Calculated properties

| Crystal | Symmetry | Functional | Remark | Result |
|---|---|---|---|---|
| sulfur dioxide | Fdd2 | SOGGA | - | unit-cell volume (Z = 8) 494.9 Å³ |
| intermetallic TaZn2 | Cmmm | DFT (PBEsol) | - | unit-cell volume 180.1 Å³; number of atoms in the cell 12 |
| Sb3S2 | R-3m | DFT (r2SCAN) | - | unit-cell volume (hexagonal axes, Z = 3) 394.4 Å³ |
| intermetallic TaNb3Co12 | Im-3m | DFT (PBEsol) | - | unit-cell volume 368.4 Å³; number of formula units Z 2 |
| Li5NaTe2F2 | I4/mmm | DFT (PBEsol) | - | unit-cell volume (20 atoms) 311.2 Å³; volume per atom 15.56 Å³ |
| TiNiAl4 | P2/c | MEAM (force field) | doubtful: it relaxed to a cell whose proportions differ from the given one's by over 8% | unit-cell volume (12 atoms) 180.0 Å³ |
| CsCd4Fe5S12 (cesium cadmium iron sulfide) | P1 | DFT (r2SCAN) | - | unit-cell volume (22 atoms) 530.0 Å³ |
| Co3SbTe3Se2 | P21 | DFT (r2SCAN) | - | unit-cell volume (Z = 2) 363.6 Å³; volume per atom 20.20 Å³ |